crystal	symmetry	functional	result
tetragonal intermetallic ScZrTi2Bi2	I4mm	DFT (r2SCAN)	states at Fermi level with spin-orbit coupling 0.52 per eV per atom
monoclinic yttrium platinum boride YPt2B2	C2/c	DFT (r2SCAN)	states at Fermi level with spin-orbit coupling 0.39 per eV per atom; cohesive energy with spin-orbit coupling 6.17 eV/atom
tetragonal Ca2LaCBi	P4/mmm	r2SCAN+rVV10	states at Fermi level with spin-orbit coupling 0.32 per eV per atom
monoclinic calcium bismuth sulfide CaBi3S6	P21/m	r2SCAN+rVV10	states at Fermi level with spin-orbit coupling 0.33 per eV per atom